Computed values

Within SOGGA, RbLuS2 [P63/mmc] (on the lattice of RbScS2) is found to have a lowest optical phonon at the zone centre (negative if imaginary) of 43.85 cm⁻¹.
Ti12TaSn3 [Pmmm] was studied in r²SCAN, where its shear modulus equals 54.4 GPa, its Young's modulus equals 141 GPa, its Poisson ratio equals 0.30, its density equals 6.42 g/cm³, its hydrostatic bulk modulus equals 116 GPa and its universal anisotropy index equals 0.14.
VW5Mo4 [P4/mmm] was studied in r²SCAN, where its unscreened plasma energy of free electrons equals 6.52 eV, its least unscreened plasma energy over polarisations equals 6.16 eV, its lowest plasmon equals 15.66 eV, its sunlight absorbed by an opaque piece equals 36 %, its daylight through a 10 nm film equals 18 % and its width of hyperbolic range equals 0.00 eV.
Within DFT-LDA, HfZr2SiC4 [P3m1] (-0.75% biaxial strain in the (11-20) plane) is found to have an energy relative to the unstrained cell of 1.342 meV/atom and a mean in-plane stress, positive in tension of -1.968 GPa.
Within r²SCAN, amorphous Ge39As26Se35 (remark: a learned potential made the glass) is found to have a static dielectric constant of 16.3.
C4H12BKO12Sr [P1] was studied in r²SCAN+rVV10 and r²SCAN (remark: signs depend on the cell's orientation), where its piezoelectric strain coefficient (d21) equals -1.8 pC/N, its piezoelectric strain coefficient (d22) equals 9.3 pC/N, its piezoelectric strain coefficient (d23) equals -6.2 pC/N, its piezoelectric strain coefficient (d24) equals 7.8 pC/N, its piezoelectric strain coefficient (d25) equals -3.0 pC/N and its piezoelectric strain coefficient (d26) equals 3.1 pC/N.
A La atom occupying a Hg lattice site (La_Hg) in Cu2HgIn2S5 [Cm] (in the growth that favours it most) was studied in r²SCAN with HSE06 band edges, where its formation energy with Fermi level at valence band top (charge +1) equals 1.10 eV and its formation energy with Fermi level at valence band top (charge 0) equals 1.83 eV.
Within HSE, Sc4IrCoNi2 [R-3m] is found to have a theoretical band gap of 0.0 eV.
Sn6SeTe5 [C2/m] (on the lattice of Pb6SeTe5) was studied in HSE, where its theoretical band gap equals 0.4 eV.
Ti4AuInN2 [P-6m2] was studied in r²SCAN, where its superconducting gap equals 0.041 meV, its London penetration depth equals 71 nm, its coherence length equals 1200 nm, its Sommerfeld coefficient with phonon enhancement equals 14 mJ/(K² mol of formula units), its states of both spins at Fermi level equals 0.53 per eV per atom and its plasma energy equals 3.3 eV.
Within HSE06+SOC, holes in Na3Bi [Fm-3m] is found to have a highest power factor over relaxation time (with a coefficient of at least 100 microvolt per K, 600 K) of 21 ×10¹⁰ W/(m K² s).
Ti6MoZn5 [Cmmm] was studied in r²SCAN, where its volume equals 15 Å³ per atom.
Within GGA-PBEsol, B2 ScRu [Pm-3m] is found to have a highest zone-centre vibration of the computed cell of 265.6 cm⁻¹, a Poisson's ratio (Hill average) of 0.335, a longitudinal speed of sound in a polycrystal of 5.541 km/s, a transverse speed of sound in a polycrystal of 2.760 km/s and an elastic Debye temperature of 366.6 K.
Ni8Rh [I4/mmm] was studied in r²SCAN, where its bulk modulus equals 222 GPa.
Within r²SCAN, Ra2ZnIrO6 [Fm-3m] is found to have an electron density of states mass of 1.7 m_e, an effective density of conduction states at 300 K of 5.3e+19 per cm³, a distance to the next conduction band of its spin of 0.27 eV, a hole mass of 3.1 m_e, a hole density of states mass of 7.7 m_e and an effective density of valence states at 300 K of 5.4e+20 per cm³.
Hole-type charge carriers in InGaAs2 [I-42d] was studied in r²SCAN+SOC (remark: The undoped crystal's own electrons and holes change the coefficient by 10 μV/K or more up to 10¹⁸ per cm³ at 600 K and up to 10¹⁹ at 900 K, and the second set's often at heavier doping and lower temperature too. Those values, of which some even have their sign reversed, hang on the gap, and on giving electrons and holes the same relaxation time. r2SCAN usually makes a gap too narrow. HSE06 gives these bands a gap of 0.80 eV), where its Seebeck coefficient at 300 K (doping 1e+18 per cm³) equals 440 μV/K, its Seebeck coefficient at 300 K (doping 1e+19 per cm³) equals 249 μV/K, its Seebeck coefficient at 300 K (doping 1e+20 per cm³) equals 100 μV/K and its Seebeck coefficient at 300 K (doping 1e+21 per cm³) equals 40 μV/K.